Simulation summary

crystal; space group; theory; result
Rb2Cs2OCl2; I4/mmm, No. 139; r²SCAN+rVV10 shifted to the HSE06 gap; "refractive index at long wavelengths 1.62; electronic permittivity 2.64; refractive index at 589 nm 1.67; birefringence at long wavelengths 0.097; birefringence at 589 nm 0.122; onset of direct absorption at 1 per μm 3.12 eV"
rubidium lanthanum holmium telluride (Rb3La2HoTe6); C2/m, No. 12; r²SCAN+rVV10 shifted to the HSE06 gap; "refractive index at long wavelengths 2.43; electronic permittivity 5.90; refractive index at 589 nm 2.71; birefringence at long wavelengths 0.149; birefringence at 589 nm 0.257; onset of direct absorption at 1 per μm 2.77 eV"
Ba8P3NCl4; R-3m, No. 166; r²SCAN+rVV10 shifted to the HSE06 gap; "refractive index at long wavelengths 2.28; electronic permittivity 5.22; refractive index at 589 nm 2.64; birefringence at long wavelengths 0.043; birefringence at 589 nm 0.099; onset of direct absorption at 1 per μm 1.78 eV"
Rb2Li2HfS4; C2/m; r²SCAN shifted to the HSE06 gap; "refractive index at long wavelengths 2.18; electronic permittivity 4.75; refractive index at 589 nm 2.31; birefringence at long wavelengths 0.126; birefringence at 589 nm 0.200; onset of direct absorption at 1 per μm 2.54 eV"
CaNiMnO(PO4)2; Pnma; r²SCAN+U shifted to the HSE06 gap; "refractive index at long wavelengths 1.88; electronic permittivity 3.53; refractive index at 589 nm 1.95; birefringence at long wavelengths 0.029; birefringence at 589 nm 0.017; onset of direct absorption at 1 per μm 2.91 eV"
TlCeCu2F8; I422; r²SCAN+U shifted to the HSE06 gap; "refractive index at long wavelengths 1.87; electronic permittivity 3.51; birefringence at long wavelengths 0.204; birefringence at 589 nm 1.772; onset of direct absorption at 1 per μm 1.92 eV"
LiLaZr2N4; Cmcm; r²SCAN shifted to the HSE06 gap; "refractive index at long wavelengths 2.93; electronic permittivity 8.58; refractive index at 589 nm 3.32; birefringence at long wavelengths 0.220; birefringence at 589 nm 0.708; onset of direct absorption at 1 per μm 1.58 eV"
Cs6OS2; P21/c; r²SCAN+rVV10 shifted to the HSE06 gap; "refractive index at long wavelengths 2.00; electronic permittivity 4.00; refractive index at 589 nm 2.11; birefringence at long wavelengths 0.013; birefringence at 589 nm 0.020; Abbe number 12"
sodium thallium neptunium chloride (NaTl2NpCl6); C2/m, No. 12; r²SCAN+rVV10 shifted to the HSE06 gap; "refractive index at long wavelengths 1.84; electronic permittivity 3.38; refractive index at 589 nm 1.88; birefringence at long wavelengths 0.040; birefringence at 589 nm 0.049; Abbe number 28"
radium iron oxide (Ra2Fe2O5); P4/mmm, No. 123; r²SCAN+U shifted to the HSE06 gap; "refractive index at long wavelengths 2.18; electronic permittivity 4.74; refractive index at 589 nm 2.28; birefringence at long wavelengths 0.109; birefringence at 589 nm 0.151; onset of direct absorption at 1 per μm 3.40 eV"
Li2PuSe3; C2/m; r²SCAN shifted to the HSE06 gap; "refractive index at long wavelengths 2.83; electronic permittivity 8.01; refractive index at 589 nm 2.93; birefringence at long wavelengths 0.340; birefringence at 589 nm 0.248; onset of direct absorption at 1 per μm 1.37 eV"
ordered Cs0.25Rb0.75I; Cmmm, No. 65; r²SCAN shifted to the HSE06 gap+SOC; "refractive index at long wavelengths 1.70; electronic permittivity 2.89; refractive index at 589 nm 1.74; birefringence at long wavelengths 0.001; birefringence at 589 nm 0.001; Abbe number 26"
AuSbSe; C2/c, No. 15; r²SCAN+rVV10 shifted to the HSE06 gap; "refractive index at long wavelengths 4.98; electronic permittivity 24.8; refractive index at 589 nm 4.42; birefringence at long wavelengths 0.725; birefringence at 589 nm 0.105; onset of direct absorption at 1 per μm 0.82 eV"
francium silver hafnium selenide (Fr2Ag2HfSe4); C222, No. 21; r²SCAN+rVV10 shifted to the HSE06 gap; "refractive index at long wavelengths 2.28; electronic permittivity 5.20; refractive index at 589 nm 2.42; birefringence at long wavelengths 0.048; birefringence at 589 nm 0.057; Abbe number 12"
C17H16BrNO; P21, No. 4; r²SCAN+rVV10 shifted to the HSE06 gap; "refractive index at long wavelengths 1.78; electronic permittivity 3.18; refractive index at 589 nm 1.83; birefringence at long wavelengths 0.207; birefringence at 589 nm 0.237; Abbe number 22"
lanthanum actinium plutonium oxide (La2AcPuO8); P2/m, No. 10; r²SCAN shifted to the HSE06 gap; "refractive index at long wavelengths 2.32; electronic permittivity 5.38; refractive index at 589 nm 2.54; birefringence at long wavelengths 0.232; birefringence at 589 nm 0.278; onset of direct absorption at 1 per μm 2.41 eV"
BaAgAsSe3; C2/m; r²SCAN+rVV10 shifted to the HSE06 gap; "refractive index at long wavelengths 2.78; electronic permittivity 7.73; refractive index at 589 nm 3.25; birefringence at long wavelengths 0.286; birefringence at 589 nm 0.414; onset of direct absorption at 1 per μm 1.85 eV"
lead yttrium cadmium oxide (PbY2CdO6); R3, No. 146; r²SCAN shifted to the HSE06 gap; "refractive index at long wavelengths 2.09; electronic permittivity 4.37; refractive index at 589 nm 2.18; birefringence at long wavelengths 0.050; birefringence at 589 nm 0.053; Abbe number 15"
sodium thallium indium oxide (Na4TlIn3O8); R-3m, No. 166; r²SCAN shifted to the HSE06 gap; "refractive index at long wavelengths 1.93; electronic permittivity 3.72; refractive index at 589 nm 1.99; birefringence at long wavelengths 0.090; birefringence at 589 nm 0.099; Abbe number 20"
GaCrVO6; P42nm; r²SCAN+U shifted to the HSE06 gap; "refractive index at long wavelengths 2.89; electronic permittivity 8.32; refractive index at 589 nm 3.02; birefringence at long wavelengths 0.191; birefringence at 589 nm 0.135; onset of direct absorption at 1 per μm 1.50 eV"
thallium strontium oxide (Tl2Sr3O6); Pbam, No. 55; r²SCAN shifted to the HSE06 gap; "refractive index at long wavelengths 2.17; electronic permittivity 4.69; refractive index at 589 nm 2.35; birefringence at long wavelengths 0.057; birefringence at 589 nm 0.109; onset of direct absorption at 1 per μm 2.38 eV"
rubidium barium plutonium oxide (Rb3Ba2PuO6); C2/m, No. 12; r²SCAN shifted to the HSE06 gap; "refractive index at long wavelengths 1.83; electronic permittivity 3.34; refractive index at 589 nm 1.86; birefringence at long wavelengths 0.050; birefringence at 589 nm 0.055; Abbe number 34"
Bi3LuO4Cl4; Amm2, No. 38; r²SCAN shifted to the HSE06 gap+SOC; "refractive index at long wavelengths 2.29; electronic permittivity 5.25; refractive index at 589 nm 2.38; birefringence at long wavelengths 0.163; birefringence at 589 nm 0.185; Abbe number 19"
C6H8O6; P21; r²SCAN+rVV10 shifted to the HSE06 gap; "refractive index at long wavelengths 1.61; electronic permittivity 2.60; refractive index at 589 nm 1.63; birefringence at long wavelengths 0.050; birefringence at 589 nm 0.052; Abbe number 74"